Task: estimate the r2SCAN result for Y4CuAg3Se8 (space group P3m1).
Answer: volume of the unit cell 408.1 Å³ and number of atoms in the cell 16

Task: estimate the r2SCAN+rVV10 result for TlLaBr6 (space group F222).
Answer: volume of the unit cell 3166 Å³ and number of atoms in the cell 64

Task: estimate the r2SCAN result for IrMgAc2O6 (space group #14).
Answer: volume of the unit cell (Z = 2) 257.8 Å³

Task: estimate the r2SCAN result for PdSrSi3 (space group #107).
Answer: volume of the unit cell (10 atoms) 185.9 Å³

Q: What does PBEsol give for KRbI2O6 (space group Pm)?
A: The volume of the unit cell (10 atoms) is 175.4 Å³.

Q: What does r2SCAN give for Cu2Na (space group #227)?
A: The volume of the unit cell is 364.2 Å³ and the number of formula units Z is 8.

Task: estimate the SevenNet-0 (machine-learned potential) result for ScYLa2O6 (space group #146).
Answer: volume of the unit cell (hexagonal axes) 465.8 Å³ and number of atoms in the cell 30

Task: estimate the r2SCAN result for Zr7F26 (space group Ibam).
Answer: volume of the unit cell 1956 Å³, number of formula units Z 4 and volume per atom 14.82 Å³

Q: What does LDA give for rutile MgF2 (space group #136)?
A: The volume of the unit cell is 62.53 Å³ and the number of atoms in the cell is 6.

Task: estimate the PBEsol result for Zn3S2Se (space group #36).
Answer: volume of the unit cell (Z = 4) 485.1 Å³

Q: What does SevenNet-l3i5 (machine-learned potential) give for ZnCdSnO3 (space group #156)?
A: The volume of the unit cell is 195.1 Å³, the number of formula units Z is 2 and the volume per atom is 16.26 Å³.

Task: estimate the PET-MAD-S 1.6 (machine-learned potential) result for HgPbSSe (space group #156).
Answer: volume of the unit cell (Z = 1) 131.1 Å³

Q: What does r2SCAN+rVV10 give for C8H4N4O2Pb (space group #20)?
A: The volume of the unit cell is 876.3 Å³ and the number of formula units Z is 4.

Task: estimate the r2SCAN result for Ni6HfAs (space group #123).
Answer: volume of the unit cell (Z = 1) 94.90 Å³

Task: estimate the r2SCAN result for ordered Cs0.5Rb0.5CdSb0.5As0.5 (space group #38).
Answer: volume of the unit cell (48 atoms) 1611 Å³ and volume per atom 33.57 Å³

Task: estimate the r2SCANh result for defect chalcopyrite Ga2CdSe4.
Answer: volume of the unit cell (14 atoms) 363.7 Å³ and volume per atom 25.98 Å³

Q: What does PET-OMat-S (machine-learned potential) give for ordered Cd0.5Zn0.5S (space group #186)?
A: The volume of the unit cell (8 atoms) is 184.7 Å³.

Task: estimate the PBEsol result for Cs2PtBr3F3 (space group Fmm2).
Answer: volume of the unit cell 1022 Å³ and number of formula units Z 4

Q: What does r2SCAN give for Cu2Ni5Ru (space group #71)?
A: The volume of the unit cell is 180.9 Å³ and the number of formula units Z is 2.

Task: estimate the SevenNet-0 (machine-learned potential) result for tetragonal TiBaO3 (space group #99).
Answer: volume of the unit cell (Z = 1) 67.90 Å³

Task: estimate the MACE-MPA-0 (machine-learned potential) result for AgLaO (space group #129).
Answer: volume of the unit cell 127.7 Å³ and number of atoms in the cell 6

Task: estimate the PET-OMAD-S (machine-learned potential) result for LiNO3 (space group #167).
Answer: volume of the unit cell (hexagonal axes, Z = 6) 283.9 Å³ and volume per atom 9.464 Å³

Task: estimate the r2SCAN result for RuZr2 (space group #227).
Answer: volume of the unit cell (96 atoms) 1908 Å³

Q: What does PET-OMat-S (machine-learned potential) give for alpha-Sn?
A: The volume of the unit cell is 294.6 Å³, the number of atoms in the cell is 8 and the volume per atom is 36.83 Å³.